PbSb2O6-type CaSb2O6
functional: DFT (PBEsol)
unit-cell volume: 121.1 Å³
number of formula units Z: 1

SiRu2O6 (No. 162)
functional: DFT (PBEsol)
remark: doubtful
conventional cell volume: 81.64 Å³
number of formula units Z: 1
volume per atom: 9.071 Å³